{"compound": "MoMnCo2", "space_group": "P4/mmm", "method": "r²SCAN", "remark": "metallic, and in good metals electrons carry most of the heat", "B/G": 1.92, "longitudinal wave speed cL [km/s]": 6.23, "shear wave velocity [km/s]": 3.45, "average sound speed v_avg [km/s]": 3.85, "θ_Debye [K]": 490, "theoretical minimum κL [W m-1 K-1]": 1.3}